VO<sub>2</sub> in Pbca
functional: r²SCAN+U
elastic stiffness C11: 286 GPa
elastic stiffness C12: 170 GPa
elastic stiffness C13: 148 GPa
elastic stiffness C22: 329 GPa
elastic stiffness C23: 173 GPa
elastic stiffness C33: 343 GPa

BaSn<sub>2</sub>O<sub>3</sub> in C2/c
functional: r2SCAN
elastic stiffness C11: 77.0 GPa
elastic stiffness C12: 27.4 GPa
elastic stiffness C13: 20.1 GPa
elastic stiffness C22: 72.7 GPa
elastic stiffness C23: 40.0 GPa
elastic stiffness C33: 75.6 GPa

AsTe3 in R-3m
functional: r²SCAN+rVV10
elastic stiffness C11: 75.8 GPa
elastic stiffness C12: 46.6 GPa
elastic stiffness C13: 61.3 GPa
elastic stiffness C33: 80.5 GPa
elastic stiffness C44: 22.3 GPa
elastic stiffness C14: 12.7 GPa

IO3 in P-1
functional: r²SCAN+rVV10
elastic stiffness C24: 3.3 GPa
elastic stiffness C25: -9.4 GPa
elastic stiffness C26: -24.5 GPa
elastic stiffness C34: 0.3 GPa
elastic stiffness C35: -14.8 GPa
elastic stiffness C36: -6.2 GPa

Ca<sub>3</sub>Pd<sub>4</sub>Sn<sub>2</sub> in C2/m
functional: r2SCAN
elastic stiffness C44: 37.1 GPa
elastic stiffness C55: 21.0 GPa
elastic stiffness C66: 22.2 GPa
elastic stiffness C15: 0.5 GPa
elastic stiffness C25: 8.8 GPa
elastic stiffness C35: 9.9 GPa

Ba<sub>3</sub>Sr<sub>3</sub>As<sub>4</sub>P<sub>2</sub> in P-62m
functional: r²SCAN+rVV10 and r²SCAN
elastic stiffness C11: 68.4 GPa
elastic stiffness C12: 29.9 GPa
elastic stiffness C13: 28.1 GPa
elastic stiffness C33: 72.7 GPa
elastic stiffness C44: 28.1 GPa

Y6PN2S3 in C2/m
functional: r2SCAN
elastic stiffness C11: 227 GPa
elastic stiffness C12: 42.6 GPa
elastic stiffness C13: 52.4 GPa
elastic stiffness C22: 208 GPa
elastic stiffness C23: 81.9 GPa
elastic stiffness C33: 193 GPa

V<sub>3</sub>MoO<sub>6</sub> in R3
functional: r²SCAN+U
elastic stiffness C11: 317 GPa
elastic stiffness C12: 156 GPa
elastic stiffness C13: 169 GPa
elastic stiffness C33: 322 GPa
elastic stiffness C44: 44.7 GPa
elastic stiffness C14: -0.8 GPa

TaV<sub>2</sub>Al<sub>4</sub> in I4/mmm
functional: r2SCAN
elastic stiffness C11: 267 GPa
elastic stiffness C12: 110 GPa
elastic stiffness C13: 57.8 GPa
elastic stiffness C33: 263 GPa
elastic stiffness C44: 94.1 GPa
elastic stiffness C66: 140 GPa

KLi<sub>2</sub>PSe<sub>4</sub> in I-42m
functional: r²SCAN+rVV10
elastic stiffness C11: 54.1 GPa
elastic stiffness C12: 25.2 GPa
elastic stiffness C13: 18.0 GPa
elastic stiffness C33: 34.5 GPa
elastic stiffness C44: 15.9 GPa
elastic stiffness C66: 21.2 GPa

Ca<sub>3</sub>Ru<sub>2</sub>Ge<sub>4</sub> in C2/m
functional: r2SCAN
elastic stiffness C46: 5.2 GPa

RhPd<sub>3</sub>Si<sub>4</sub> in Pm
functional: r2SCAN
elastic stiffness C46: -4.8 GPa

CuGeTeO<sub>6</sub> in C2/c
functional: r2SCAN
elastic stiffness C44: 40.1 GPa
elastic stiffness C55: 19.1 GPa
elastic stiffness C66: 68.9 GPa
elastic stiffness C15: -17.7 GPa
elastic stiffness C25: 15.9 GPa
elastic stiffness C35: 5.1 GPa

CaSb<sub>3</sub> in P-1
functional: r²SCAN+rVV10
elastic stiffness C11: 81.0 GPa
elastic stiffness C12: 15.6 GPa
elastic stiffness C13: 16.6 GPa
elastic stiffness C22: 85.8 GPa
elastic stiffness C23: 15.4 GPa
elastic stiffness C33: 75.5 GPa

Sc<sub>2</sub>HfRh<sub>9</sub> in P4/mmm
functional: r2SCAN
elastic stiffness C11: 302 GPa
elastic stiffness C12: 172 GPa
elastic stiffness C13: 172 GPa
elastic stiffness C33: 300 GPa
elastic stiffness C44: 138 GPa
elastic stiffness C66: 138 GPa

ZrPtIn in P-62m
functional: r2SCAN
elastic stiffness C11: 247 GPa
elastic stiffness C12: 117 GPa
elastic stiffness C13: 119 GPa
elastic stiffness C33: 188 GPa
elastic stiffness C44: 81.7 GPa

TcP<sub>3</sub> in Pnma
functional: r2SCAN
elastic stiffness C11: 423 GPa
elastic stiffness C12: 38.6 GPa
elastic stiffness C13: 103 GPa
elastic stiffness C22: 277 GPa
elastic stiffness C23: 102 GPa
elastic stiffness C33: 362 GPa

La<sub>6</sub>MoO<sub>12</sub> in R-3
functional: r2SCAN
elastic stiffness C15: -1.3 GPa

AgZn2GaSe4 in Pm
functional: r2SCAN
elastic stiffness C11: 106 GPa
elastic stiffness C12: 34.9 GPa
elastic stiffness C13: 40.6 GPa
elastic stiffness C22: 88.0 GPa
elastic stiffness C23: 42.6 GPa
elastic stiffness C33: 85.4 GPa

hexagonal CdTe
functional: r²SCAN+rVV10 and r²SCAN
elastic stiffness C11: 60.6 GPa
elastic stiffness C12: 35.9 GPa
elastic stiffness C13: 29.3 GPa
elastic stiffness C33: 71.9 GPa
elastic stiffness C44: 11.0 GPa

Pd<sub>2</sub>CuAu<sub>2</sub> in C2/m
functional: r2SCAN
elastic stiffness C46: 14.2 GPa

YAgS<sub>2</sub> in P3m1
functional: r2SCAN
elastic stiffness C11: 111 GPa
elastic stiffness C12: 46.2 GPa
elastic stiffness C13: 46.2 GPa
elastic stiffness C33: 96.0 GPa
elastic stiffness C44: 5.8 GPa
elastic stiffness C14: 0.5 GPa

Pt<sub>2</sub>As<sub>2</sub>O<sub>7</sub> in Fd-3m
functional: r2SCAN
elastic stiffness C11: 343 GPa
elastic stiffness C12: 141 GPa
elastic stiffness C44: 101 GPa

Y<sub>2</sub>HfO<sub>5</sub> in Cmcm
functional: r2SCAN
elastic stiffness C11: 237 GPa
elastic stiffness C12: 122 GPa
elastic stiffness C13: 91.2 GPa
elastic stiffness C22: 269 GPa
elastic stiffness C23: 92.5 GPa
elastic stiffness C33: 265 GPa

K<sub>3</sub>Na<sub>2</sub>InO<sub>4</sub> in P2<sub>1</sub>/c
functional: r2SCAN
elastic stiffness C46: -0.1 GPa

La<sub>5</sub>N<sub>4</sub>F in Immm
functional: r2SCAN
elastic stiffness C11: 205 GPa
elastic stiffness C12: 68.9 GPa
elastic stiffness C13: 83.6 GPa
elastic stiffness C22: 213 GPa
elastic stiffness C23: 66.8 GPa
elastic stiffness C33: 187 GPa

MgGeSe2 in P-3m1
functional: r2SCAN
elastic stiffness C11: 110 GPa
elastic stiffness C12: 39.6 GPa
elastic stiffness C13: 37.4 GPa
elastic stiffness C33: 125 GPa
elastic stiffness C44: 41.8 GPa
elastic stiffness C14: 10.7 GPa

CrMnIr2 in P4/mmm
functional: r2SCAN
elastic stiffness C11: 369 GPa
elastic stiffness C12: 145 GPa
elastic stiffness C13: 173 GPa
elastic stiffness C33: 323 GPa
elastic stiffness C44: 201 GPa
elastic stiffness C66: 201 GPa

MnCr3(PO4)6 in P1
functional: r²SCAN+U
elastic stiffness C44: 50.0 GPa
elastic stiffness C55: 48.3 GPa
elastic stiffness C66: 64.9 GPa
elastic stiffness C14: -1.9 GPa
elastic stiffness C15: 4.2 GPa
elastic stiffness C16: -1.4 GPa

CaAl4Se7 in Pmn21
functional: r²SCAN+rVV10
elastic stiffness C11: 48.6 GPa
elastic stiffness C12: 15.1 GPa
elastic stiffness C13: 8.1 GPa
elastic stiffness C22: 56.7 GPa
elastic stiffness C23: 2.1 GPa
elastic stiffness C33: 51.4 GPa

ScIr<sub>3</sub>B in Pm-3m
functional: r2SCAN
elastic stiffness C11: 508 GPa
elastic stiffness C12: 132 GPa
elastic stiffness C44: 103 GPa

Ba<sub>3</sub>GaBi in C2/m
functional: r²SCAN+rVV10
elastic stiffness C44: 12.1 GPa
elastic stiffness C55: 8.6 GPa
elastic stiffness C66: 9.0 GPa
elastic stiffness C15: -6.5 GPa
elastic stiffness C25: -1.1 GPa
elastic stiffness C35: -3.9 GPa